Simulation summary

Compound & Symmetry & Theory & Result \\
\hline
MgZn3SeTe3 & Amm2 & MACE-MPA-0 (machine-learned potential) & unit cell volume 472.7 Å³; number of formula units Z 2 \\
monoclinic CsFeVSe$_{3}$ & P2$_{1}$/m & DFT (r2SCAN) & unit cell volume (Z = 2) 315.8 Å³ \\